First-principles data

r²SCAN+rVV10 predicts that Pca21 ZrO2(210) on P63/mmc Ti(0001) (remark: this method missed its lab check) has a static dielectric constant κ of the film's parent bulk crystal perpendicular to the interface of 22.7 and a bulk electronic dielectric constant of the film material normal to the interface of 5.02.